## LiBaCeS3 (Cmcm)
r2SCAN+rVV10 results
electron effective mass: 0.59 electron masses

## YAuO2 (R-3m), hole carriers
HSE06+SOC results
Seebeck coefficient at 600 K (doping 1e+18 per cm³): 810 μV/K
Seebeck coefficient at 600 K (doping 1e+19 per cm³): 612 μV/K
Seebeck coefficient at 600 K (doping 1e+20 per cm³): 414 μV/K
Seebeck coefficient at 600 K (doping 1e+21 per cm³): 218 μV/K

## BaSmCuS3 (Cmcm), holes
r2SCAN+SOC results
Seebeck coefficient at 900 K (doping 1e+18 per cm³): 734 μV/K
Seebeck coefficient at 900 K (doping 1e+19 per cm³): 540 μV/K
Seebeck coefficient at 900 K (doping 1e+20 per cm³): 345 μV/K
Seebeck coefficient at 900 K (doping 1e+21 per cm³): 166 μV/K

## SrPdO2 (Cmcm)
r2SCAN results
electron density of states mass: 4.2 m_e
effective density of conduction states at 300 K: 2.1e+20 per cm³
distance to the next conduction band: 0.13 eV
hole mass: 1.3 m_e
hole density of states mass: 11 m_e
effective density of valence states at 300 K: 9.3e+20 per cm³

## amorphous Hf0.65La0.19Ti0.16O1.905
r2SCAN+rVV10 results
remark: a learned potential made the glass
Cahill-Pohl minimum thermal conductivity at 300 K: 0.89 W/(m K)
Cahill-Pohl minimum thermal conductivity at high temperature: 0.98 W/(m K)
longitudinal speed of sound: 4.72 km/s
transverse speed of sound: 2.49 km/s

## LaMgGeH (P4/nmm)
r2SCAN results
colour CIELAB (L*): 77
colour CIELAB (a*): 2
colour CIELAB (b*): -3
colour CIELAB (C*): 4

## MgScSe2 (R-3m)
HSE06 results
elastic constant C13: 47.81 GPa
elastic constant C33: 125.1 GPa
elastic constant C44: 53.64 GPa
Poisson's ratio (Hill average): 0.251
longitudinal speed of sound in a polycrystal: 5.383 km/s
transverse speed of sound in a polycrystal: 3.105 km/s

## Sn3TeS2 (Immm)
r2SCAN+rVV10 results
field gradient Vzz (Te): -8.33 ×10²¹ V/m²
field gradient Vzz (S): 1.20 ×10²¹ V/m²
quadrupole coupling size (S): 2.02 MHz
highest NQR line (S): 1.01 MHz

## amorphous Ge44Se33Si23
r2SCAN+rVV10 results
remark: a learned potential made the glass
electronic dielectric constant: 13.1
static dielectric constant: 18.3

## LiV2O4 (R-3m)
r2SCAN+U results
interband ε2 (0.5 eV): 20
interband ε2 (0.75 eV): 7.9
interband ε2 (1 eV): 5.5
interband ε2 (1.25 eV): 5.3
interband ε2 (1.5 eV): 3.6
interband ε2 (2 eV): 0.66

## 1T-titanium ditelluride
r2SCAN+rVV10 results
formation energy: -0.83 eV per atom
experiment: formation enthalpy = -50.9 kcal/mol

## crystalline Ta3WN4/a-ZrO2 gate stack
r2SCAN results
remark: a learned potential made the glass
work function of the parted electrode: 4.857 eV
unrelaxed work of separation: 1.395 J/m²

## Ge9C (R3m), +0.8% uniaxial strain along [0001]
HSE06 results
density of states within about 0.2 eV of the Fermi level: 0.052 states/eV per atom
energy relative to the unstrained cell: 0.736 meV/atom
uniaxial stress, positive in tension: 1.412 GPa

## Al2CrO5 (C2/c)
r2SCAN+U results
quadrupole coupling size (Cr): 30.8 MHz
highest NQR line (Cr): 16.5 MHz

## Ti2NiGa2 (P4/mbm)
r2SCAN results
mean Bader basin volume (Ti): 11.4 Å³
mean Bader basin volume (Ni): 16.7 Å³
mean Bader basin volume (Ga): 17.4 Å³

## BaMoO4 (barium molybdate) (I41/amd), hole carriers
r2SCAN+SOC results
Seebeck coefficient at 600 K (doping 1e+18 per cm³): 854 μV/K
Seebeck coefficient at 600 K (doping 1e+19 per cm³): 655 μV/K
Seebeck coefficient at 600 K (doping 1e+20 per cm³): 457 μV/K
Seebeck coefficient at 600 K (doping 1e+21 per cm³): 259 μV/K

## MgScCu2 (Fm-3m)
PBEsol results
lowest optical phonon at the zone centre (negative if imaginary): 99.33 cm⁻¹

## BaSrCaIn2Sb4 (Cm), 1 + 1 superlattice
HSE06 results
density of states within about 0.4 eV of the Fermi level: 0.155 states/eV per atom

## Bi2Te3 (bismuth(III) telluride) (C2/m), F_Te defect, site 4i at 0.43 0 0.14, in the growth that favours it most
r2SCAN+rVV10 with HSE06 band edges results
formation energy with Fermi level at valence band top (charge +1): 0.46 eV
formation energy with Fermi level at valence band top (charge 0): 0.99 eV
formation energy with Fermi level at valence band top (charge -1): 1.87 eV

## La2B3C2 (Cmmm)
r2SCAN results
states at the Fermi level: 0.35 per eV per atom

## Ba3Sc2Cr2As2O5 (I4/mmm)
PBEsol results
current weighted mean free path at 300 K: 1.4 nm
size of the currents spin polarisation: 0.0 %

## Ba2ZnBi2 (Ibam), O_Bi defect
HSE06 results
remark: further charges may be stable
transition level above valence band (+1/-1): 0.26 eV
transition level below conduction band (+1/-1): 0.29 eV

## KZr2F8 (C2/m)
HSE06 results
theoretical gap of one spin: 8.71 eV

## amorphous Si0.77Al0.13La0.1O1.885
r2SCAN+rVV10 results
remark: a learned potential made the glass; the cells have voids
density: 2.81 g/cm³

## Mg2ZnGa5 (Pbam)
r2SCAN results
elastic constant (C44): 15.2 GPa
elastic constant (C55): 15.2 GPa
elastic constant (C66): 26.4 GPa

## Rb4B6Sb11 (F23), temperature: 300
r2SCAN results
share of the heat-carrying phonons' scattering that is by four-phonon collisions at 300 K by the Boltzmann equation in r2SCAN: 5.0 %
free path beyond which half of the heat is carried at 300 K by the Boltzmann equation in r2SCAN: 25.8 nm

## TbRh2Ge2 (I4/mmm)
r2SCAN results
absorption of a small sphere in water (400 to 700 nm): 19 μm²/μm³
absorption of a small sphere in water (700 to 1350 nm): 5.4 μm²/μm³

## InPO4 (indium(III) phosphate) (Pnma), negative charge carriers (e⁻)
HSE06+SOC results
highest power factor over relaxation time (600 K): 7.4 ×10¹⁰ W/(m K² s)
highest power factor over relaxation time (900 K): 13 ×10¹⁰ W/(m K² s)

## Pt(111) on B2O3(01−11) (trigonal boria structure)
r2SCAN+rVV10 results
remark: this method failed a lab check: a work of adhesion's change between two substrates
work of separation: 0.40 J/m²
work of adhesion (at most twice the metal's surface energy): 0.40 J/m²
contact angle: 144 degrees

## CsYIn2BrCl5 (P1)
HISS results
hole mass (harmonic mean over directions): 2.474 m_e
shear modulus (Hill average): 2.65 GPa
Young's modulus (Hill average): 7.08 GPa
highest zone-centre vibration of the computed cell: 257.3 cm⁻¹
energy of mixing from CsYIn2Cl6 and CsYIn2Br6 in the R3 structure: -3.299 meV/atom
Poisson's ratio (Hill average): 0.337

## WMoRh (I4mm)
r2SCAN results
interband ε2 (0.5 eV): 43
interband ε2 (0.75 eV): 46
interband ε2 (1 eV): 44
interband ε2 (1.25 eV): 54
interband ε2 (1.5 eV): 55
interband ε2 (2 eV): 35

## La2PtP2 (P63/mmc)
r2SCAN results
electrons per atom (filled shells, La 5d): 1.9
band centre from the Fermi level (filled shells, La 5d): -3.01 eV
electrons per atom (filled shells, La 4f): 0.2
band centre from the Fermi level (filled shells, La 4f): -2.04 eV
electrons per atom (filled shells, Pt 5d): 8.9
band centre from the Fermi level (filled shells, Pt 5d): -3.63 eV